{"formula": "MgAlF5", "sg": "Immm", "xc": "DFT-r2SCAN", "cell volume (Z = 2) [Å³]": 158.2}
{"formula": "Pd-Au-Sn compound PdAuSn", "sg": "F-43m", "xc": "SevenNet-0 (machine-learned potential)", "cell volume [Å³]": 259.8, "number of formula units Z": 4}
{"formula": "Li-Ni-Ga compound LiNiGa2", "sg": "Fm-3m", "xc": "DFT-r2SCAN", "cell volume [Å³]": 199.0, "number of atoms in the cell": 16}
{"formula": "full-Heusler Rh2FeSn", "sg": "Fm-3m", "xc": "DFT-r2SCAN", "cell volume (16 atoms) [Å³]": 240.2, "volume per atom [Å³]": 15.01}
{"formula": "LiAgBeGeS4", "sg": "I-4", "xc": "DFT-HSE06", "cell volume [Å³]": 305.3, "number of atoms in the cell": 16, "volume per atom [Å³]": 19.08}
{"formula": "LaGa6Si (lanthanum gallium silicide)", "sg": "P4/mmm", "xc": "DFT-r2SCAN", "cell volume (Z = 1) [Å³]": 157.8}
{"formula": "Sr3Lu2O6 (strontium lutetium oxide)", "sg": "I4/mmm", "xc": "DFT-r2SCAN", "cell volume (22 atoms) [Å³]": 359.7}
{"formula": "BaZnOS", "sg": "P63mc", "xc": "PBEsol+D3(BJ)", "cell volume [Å³]": 163.7, "number of formula units Z": 2}
{"formula": "Ga2Te5 (gallium telluride)", "sg": "I4/m", "xc": "PET-MAD-S 1.6 (machine-learned potential)", "cell volume [Å³]": 453.9, "number of atoms in the cell": 14}
{"formula": "CuInSTe", "sg": "I212121", "xc": "DFT-PBEsol", "cell volume (Z = 4) [Å³]": 399.2, "volume per atom [Å³]": 24.95}
{"formula": "Fe2CoAu", "sg": "Pmmm", "xc": "DFT-PBE", "cell volume [Å³]": 53.06, "number of atoms in the cell": 4, "volume per atom [Å³]": 13.26}
{"formula": "InSnF4 (indium tin fluoride)", "sg": "P-1", "xc": "DFT-r2SCAN", "cell volume [Å³]": 220.0, "number of formula units Z": 2, "volume per atom [Å³]": 18.33}
{"formula": "GeSi5", "sg": "P-3m1", "xc": "SCAN", "cell volume (Z = 2) [Å³]": 245.2}
{"formula": "K6Na3Rh2O9 (potassium sodium rhodium oxide)", "sg": "P-1", "xc": "DFT-r2SCAN", "cell volume (20 atoms) [Å³]": 333.6, "volume per atom [Å³]": 16.68}
{"formula": "MgZn4O5 (magnesium zinc oxide)", "sg": "Imm2", "xc": "DFT-PBEsol", "cell volume [Å³]": 236.9, "number of atoms in the cell": 20}
{"formula": "Ca-Y-Ir-Ga compound CaYIr2Ga", "sg": "Imm2", "xc": "HISS", "cell volume [Å³]": 200.5, "number of atoms in the cell": 10, "volume per atom [Å³]": 20.05}